Calculated properties

Sc3RuRh2Si3 in Amm2 / DFT (r2SCAN) (remark: metallic, and in good metals electrons carry most of the heat) / B/G: 1.77 / vl: 6.81 km s⁻¹ / shear sound velocity: 3.86 km s⁻¹ / average speed of sound: 4.29 km s⁻¹ / Debye temp.: 512 K / glass limit of κ_lat: 1.3 W/(m K)